Calculated properties

VO3 in C2/m, (100) surface, ending in VO2 over O, from the bulk band edges by hybrid DFT (HSE06) => surface ionization energy 8.3 eV
Cs2GeCl2F2 in Pnma, (010) surface by r²SCAN+rVV10 => surface ionization energy 5.7 eV